Calculations on GaTiSnCl$_{6}$ in No. 5 with hybrid DFT (HSE06) yield a magnitude of the largest Ti magnetic moment within atomic spheres of 0.82 Bohr magnetons.

With hybrid DFT (HSE06), we obtain for LiTlFe$_{2}$Cl$_{8}$ in No. 12 a magnitude of the largest Fe magnetic moment within atomic spheres of 3.93 Bohr magnetons and a magnitude of the largest Cl magnetic moment within atomic spheres of 0.15 Bohr magnetons.

With hybrid DFT (HSE06), we obtain for Fe$_{2}$IrBr$_{8}$ in No. 8 a magnitude of the largest Fe magnetic moment within atomic spheres of 3.88 Bohr magnetons and a magnitude of the largest Br magnetic moment within atomic spheres of 0.19 Bohr magnetons.

Calculations on SrMn$_{3}$Cr$_{4}$O$_{12}$ in No. 204 with hybrid DFT (HSE06) yield a magnitude of the largest Mn magnetic moment within atomic spheres of 3.39 Bohr magnetons and a magnitude of the largest Cr magnetic moment within atomic spheres of 2.32 Bohr magnetons.

With hybrid DFT (HSE06), we obtain for CsYNiCl$_{6}$ in No. 149 a magnitude of the largest Ni magnetic moment within atomic spheres of 1.70 Bohr magnetons.

Calculations on Mn$_{2}$RhO$_{6}$ in No. 162 with hybrid DFT (HSE06) yield a magnitude of the largest Mn magnetic moment within atomic spheres of 2.71 Bohr magnetons and a magnitude of the largest Rh magnetic moment within atomic spheres of 0.58 Bohr magnetons.

Calculations on CaNiSnO(PO$_{4}$)$_{2}$ in No. 62 with hybrid DFT (HSE06) yield a magnitude of the largest Ni magnetic moment within atomic spheres of 1.74 Bohr magnetons.

Calculations on Ba2UO4 in Pbam with hybrid DFT (HSE06) yield a magnitude of the largest U magnetic moment within atomic spheres of 1.62 Bohr magnetons.

With hybrid DFT (HSE06), we obtain for La2I5 in P21/m a magnitude of the largest La magnetic moment within atomic spheres of 0.18 Bohr magnetons.

Calculations on Zn2FeNpO6 in P-1 with hybrid DFT (HSE06) yield a magnitude of the largest Fe magnetic moment within atomic spheres of 4.08 Bohr magnetons and a magnitude of the largest Np magnetic moment within atomic spheres of 1.79 Bohr magnetons.

With hybrid DFT (HSE06), we obtain for WSe$_{6}$AtCl$_{6}$ in No. 2 a magnitude of the largest W magnetic moment within atomic spheres of 0.58 Bohr magnetons.

With hybrid DFT (HSE06), we obtain for CsEuFeO$_{3}$ in No. 63 a magnitude of the largest Eu magnetic moment within atomic spheres of 6.46 Bohr magnetons, a magnitude of the largest Fe magnetic moment within atomic spheres of 3.58 Bohr magnetons and a magnitude of the largest O magnetic moment within atomic spheres of 0.23 Bohr magnetons.

Calculations on FeGeO3 clinopyroxene in C2/c with hybrid DFT (HSE06) yield a magnitude of the largest Fe magnetic moment within atomic spheres of 3.50 Bohr magnetons.

Calculations on BaMo6O10 in Pnma with hybrid DFT (HSE06) yield a magnitude of the largest Mo magnetic moment within atomic spheres of 1.11 Bohr magnetons.

Calculations on Ba2YFeO6 in Fm-3m with hybrid DFT (HSE06) yield a magnitude of the largest Fe magnetic moment within atomic spheres of 2.75 Bohr magnetons.

Calculations on NaMnPdO4 in Imma with hybrid DFT (HSE06) yield a magnitude of the largest Mn magnetic moment within atomic spheres of 3.40 Bohr magnetons.

Calculations on FrFe(CO$_{3}$)$_{2}$ in No. 148 with hybrid DFT (HSE06) yield a magnitude of the largest Fe magnetic moment within atomic spheres of 4.10 Bohr magnetons.

Calculations on hexagonal FeInO$_{3}$ in No. 194 with hybrid DFT (HSE06) yield a magnitude of the largest Fe magnetic moment within atomic spheres of 3.89 Bohr magnetons.

Calculations on CsKNi$_{2}$Cl$_{8}$ in No. 148 with hybrid DFT (HSE06) yield a magnitude of the largest Ni magnetic moment within atomic spheres of 1.91 Bohr magnetons and a magnitude of the largest Cl magnetic moment within atomic spheres of 0.19 Bohr magnetons.

Calculations on BaMoF$_{7}$ in No. 11 with hybrid DFT (HSE06) yield a magnitude of the largest Mo magnetic moment within atomic spheres of 0.55 Bohr magnetons.

With hybrid DFT (HSE06), we obtain for Rb2PaI5F in I4mm a magnitude of the largest Pa magnetic moment within atomic spheres of 0.75 Bohr magnetons.

With hybrid DFT (HSE06), we obtain for KNiInCl$_{6}$ in No. 149 a magnitude of the largest Ni magnetic moment within atomic spheres of 1.70 Bohr magnetons.

With hybrid DFT (HSE06), we obtain for Sr$_{2}$Ti$_{2}$O$_{5}$ in No. 123 a magnitude of the largest Ti magnetic moment within atomic spheres of 0.25 Bohr magnetons.

Calculations on Cs6TaP4 in P63mc with hybrid DFT (HSE06) yield a magnitude of the largest P magnetic moment within atomic spheres of 0.17 Bohr magnetons.

Calculations on NaBa$_{4}$Mn$_{2}$O$_{9}$ in No. 150 with hybrid DFT (HSE06) yield a magnitude of the largest Mn magnetic moment within atomic spheres of 2.57 Bohr magnetons and a magnitude of the largest O magnetic moment within atomic spheres of 0.13 Bohr magnetons.

Calculations on Ni(VO)2(PO4)2 in P21/c with hybrid DFT (HSE06) yield a magnitude of the largest Ni magnetic moment within atomic spheres of 1.72 Bohr magnetons and a magnitude of the largest V magnetic moment within atomic spheres of 0.74 Bohr magnetons.

With hybrid DFT (HSE06), we obtain for Mn(H$_{2}$PO$_{4}$)$_{2}$·4H$_{2}$O in No. 2 a magnitude of the largest Mn magnetic moment within atomic spheres of 4.28 Bohr magnetons.

Calculations on SrNi$_{2}$(PO$_{4}$)$_{2}$ in No. 2 with hybrid DFT (HSE06) yield a magnitude of the largest Ni magnetic moment within atomic spheres of 1.72 Bohr magnetons.

With hybrid DFT (HSE06), we obtain for AgCuCl4 in C2/c a magnitude of the largest Cu magnetic moment within atomic spheres of 0.65 Bohr magnetons, a magnitude of the largest Ag magnetic moment within atomic spheres of 0.39 Bohr magnetons and a magnitude of the largest Cl magnetic moment within atomic spheres of 0.20 Bohr magnetons.

With hybrid DFT (HSE06), we obtain for PbRhH$_{2}$F$_{8}$ in No. 12 a magnitude of the largest Rh magnetic moment within atomic spheres of 0.62 Bohr magnetons.

Calculations on RbK2RuO4 in I-4 with hybrid DFT (HSE06) yield a magnitude of the largest Ru magnetic moment within atomic spheres of 0.50 Bohr magnetons.

With hybrid DFT (HSE06), we obtain for WInSrBaO6 in C2/c a magnitude of the largest W magnetic moment within atomic spheres of 0.41 Bohr magnetons.